Calculated properties

crystal & space group & method & result \\
\hline
Lu4C3 & I-43d & DFT-PBEsol & cell volume V (28 atoms) 425.4 Å³ \\
SnW9Ta2 & I4/mmm & DFT-r2SCAN & cell volume V 815.5 Å³; number of atoms in the cell 48 \\
SrAg4As2 & R-3m & DFT-PBE & cell volume V (hexagonal axes, Z = 3) 450.2 Å³; volume per atom 21.44 Å³ \\
GeAsSe & C2/m & r2SCAN+D3(BJ) & cell volume V (Z = 4) 298.5 Å³ \\